Hf8TeSeS2 (space group Imm2) by r²SCAN -> mean distance from Te to its 6 nearest neighbours 2.860 Å